When Sc2Ag3 (space group I4/mmm) is calculated with r2SCAN+D3(BJ)-ATM+SOC, the unit cell volume (Z = 2) is 188.9 Å³ and the volume per atom is 18.89 Å³.
We ran HSE12 on NiIr2Cu21 (space group P2/m) and found that its cell volume V is 291.2 Å³ and its number of formula units Z is 1.
We ran DFT (r2SCAN) on CsTlCl3 (space group Fm-3m) and found that its unit cell volume (40 atoms) is 1390 Å³.
When La2CuAu (space group Amm2) is calculated with DFT (r2SCAN), the cell volume V is 212.7 Å³, the number of formula units Z is 2 and the volume per atom is 26.58 Å³.
We ran r2SCAN+rVV10 on MgGaAt5 (space group P-1) and found that its cell volume (42 atoms) is 1712 Å³.
We ran MS1 on CsPbInCl6 (space group P312) and found that its conventional cell volume is 342.0 Å³, its number of formula units Z is 1 and its volume per atom is 38.00 Å³.
When K2LiBiI6 (space group Fm-3m) is calculated with PET-OMAD-S (machine-learned potential), the unit cell volume is 1644 Å³ and the number of formula units Z is 4.
When Zr3Nb2Si3C (space group Pc) is calculated with DFT (r2SCAN), the conventional cell volume (18 atoms) is 296.1 Å³ and the volume per atom is 16.45 Å³.
When RaSrCrSbO6 (space group F-43m) is calculated with DFT (r2SCAN), the cell volume is 520.0 Å³ and the number of formula units Z is 4.
We ran MS1 on MgZr3C (space group Pm-3m) and found that its conventional cell volume (Z = 1) is 96.99 Å³.
When Mg2ZnHgSe4 (space group Cm) is calculated with hybrid DFT (HSE06), the conventional cell volume (16 atoms) is 419.6 Å³.
When HgAl4Sb4Te (space group Cm) is calculated with SevenNet-l3i5 (machine-learned potential), the cell volume V is 627.9 Å³ and the number of atoms in the cell is 20.
When Cs2KNaOI2 (space group Immm) is calculated with DFT (PBEsol), the cell volume V (Z = 2) is 512.2 Å³.
We ran DFT (PBEsol) on InP (space group P6_3/mmc) and found that its unit cell volume (Z = 2) is 82.59 Å³ and its volume per atom is 20.65 Å³.
We ran DFT (PBEsol) on LaScO3 (space group P-6m2) and found that its cell volume V (Z = 1) is 91.32 Å³.
We ran PET-MAD-S 1.6+D3(BJ) (machine-learned potential) on Li2MgI4 (space group Cmmm) and found that its volume of the unit cell is 412.9 Å³ and its number of atoms in the cell is 14.